First-principles data

Within PBEsol, GeSiC (space group I-4m2) is found to have a unit cell volume of 165.6 Å³ and a number of atoms in the cell of 12.

Within MACE-MPA-0+D3(BJ) (machine-learned potential), MgLiRbS2 (space group I-4m2, #119) is found to have a unit cell volume (10 atoms) of 228.6 Å³.

Within MACE-MPA-0 (machine-learned potential), PbHg4Te5 (space group Imm2) is found to have a unit cell volume of 790.5 Å³ and a number of atoms in the cell of 20.

V2Ta5Ti2Ge3C6 (space group P6_3/mmc, #194) was studied in r2SCAN, where its volume of the conventional unit cell equals 448.6 Å³ and its number of atoms in the cell equals 36.